1. B4MoY in Pbam, (100) slab, B (out of YMoB) termination above B, YMo (out of YMoB), B, B, B, B, YMoB, B, B, YMoB and B: r2SCAN surface energy 2.84 J/m²
2. Y3IrGe3 in C2/m: r2SCAN unscreened plasma energy of free electrons 2.55 eV, least unscreened plasma energy over polarisations 1.98 eV, lowest plasmon 15.92 eV, sunlight absorbed by an opaque piece 51 %, daylight through a 10 nm film 33 %, width of hyperbolic range 0.00 eV
3. B6Ba3H2O13 in Pc: r2SCAN static dielectric constant 9.0
4. ScFe6P4 in P-6m2: r2SCAN (remark: metallic, and in good metals electrons carry most of the heat) bulk over shear modulus 1.28, longitudinal sound speed 6.50 km/s, transverse sound speed 4.02 km/s, mean sound speed 4.44 km/s, Debye temperature 578 K, minimum lattice thermal conductivity 1.5 W/(m K)
5. Cu2MgGaS4 in I-42m: r2SCAN density 3.75 g/cm³
6. BeMgP4Si2 in I-4: r2SCAN percent change of axes for 1 percent of volume (a) 0.35, percent change of axes for 1 percent of volume (c) 0.30
7. Ag2PdSc8 in C2/m: r2SCAN elastic constant (C11) 116 GPa, elastic constant (C12) 45.4 GPa, elastic constant (C13) 56.4 GPa, elastic constant (C22) 123 GPa, elastic constant (C23) 52.9 GPa, elastic constant (C33) 120 GPa
8. O5Sr2W in C2/c: r2SCAN hole mass (along b) 1.3 m_e, hole mass (normal to the bc plane) 1.6 m_e, hole mass (along c) 10 m_e
9. F2O3Sr4 in C2/m: r2SCAN electron effective mass 0.53 electron masses
10. C8H8N6NiS2 in P21/c: r²SCAN+rVV10 elastic constant (C44) 6.6 GPa, elastic constant (C55) 6.0 GPa, elastic constant (C66) 7.2 GPa, elastic constant (C15) 5.6 GPa, elastic constant (C25) -1.6 GPa, elastic constant (C35) -0.7 GPa
11. Li2Sc2TiS6 in C2/m: r²SCAN + spin-orbit coupling valence spin splitting 0.00 meV, valence spin splitting coefficient α 0.00 eV Å, conduction spin splitting 0.00 meV, conduction spin splitting coefficient α 0.00 eV Å
12. GeS3Sc4 in I4/mmm: r2SCAN plasma frequency 4.54 eV, rms Fermi velocity 6.36 ×10⁵ m/s, resistivity times mean free path 15.6 ×10⁻¹⁶ Ω m², lowest plasma frequency 4.27 eV, highest plasma frequency 4.67 eV, resistivity times mean free path along best axis 15.0 ×10⁻¹⁶ Ω m²
13. La6O12W in R-3: r2SCAN (remark: without LO-TO splitting) highest zone-center phonon 759 cm⁻¹
14. Ag2SiSe3 in Cmc21, (100) surface, 12.0 Å film: HISS theoretical smallest direct gap 2.623 eV
15. NiPd4Rh in C2/m: r2SCAN shear modulus 72.8 GPa, Young's modulus 194 GPa, Poisson ratio 0.33, density 11.4 g/cm³, hydrostatic bulk modulus 188 GPa, universal anisotropy index 0.90
16. NPSr3 in Pm-3m, n-type carriers: HSE06 + spin-orbit coupling Seebeck coefficient at 900 K (doping 1e+18 per cm³) -582 μV/K, Seebeck coefficient at 900 K (doping 1e+19 per cm³) -385 μV/K, Seebeck coefficient at 900 K (doping 1e+20 per cm³) -200 μV/K, Seebeck coefficient at 900 K (doping 1e+21 per cm³) -74 μV/K
17. zinc orthosilicate phase III, (100) slab, Zn2O2 termination above O: r2SCAN outer atoms move out from slab middle (Zn) -0.34 Å, outer atoms move out from slab middle (O) -0.13 Å
18. MoV8 in I4/mmm: MACE-MPA-0 (machine-learned potential) elastic constant C44 13.68 GPa, Poisson's ratio (Hill average) 0.426, longitudinal speed of sound in a polycrystal 5.792 km/s, transverse speed of sound in a polycrystal 2.075 km/s, elastic Debye temperature 294.1 K
19. Al3Ni5Si2 in Cmcm: r2SCAN mean Bader charge (Ni) -1.26 e, mean Bader charge (Al) 1.92 e, mean Bader charge (Si) 0.27 e
20. Fe4RuSc in F-43m: r²SCAN + spin-orbit coupling spin magnetisation 1.60 T
21. Br6Cu2Re in P21/c: r²SCAN+rVV10 largest atomic moment 1.79 μB, magnetisation 0.00 T, lead of parallel spins over the best other order -37 meV per magnetic atom
22. ordered BeZnTe0.5Se1.5 in Pm: r²SCAN+D3(BJ)-ATM (remark: doubtful: it includes the strain energy of another functional's geometry) energy of mixing from BeZnTe2 and BeZnSe2 in the Pmc21 structure 34.70 meV/atom
23. CdClSb in P21/m: r²SCAN+D3(BJ) (remark: doubtful: it relaxed to a cell whose proportions differ from the given one's by over 8%) bulk modulus 31 GPa
24. BeZnSi2P4 in I-4, start: r²SCAN, carriers: holes: G₀W₀@r²SCAN, with spin-orbit coupling where it matters, at 300 K density-of-states mass of the holes by G0W0 1.08 mₑ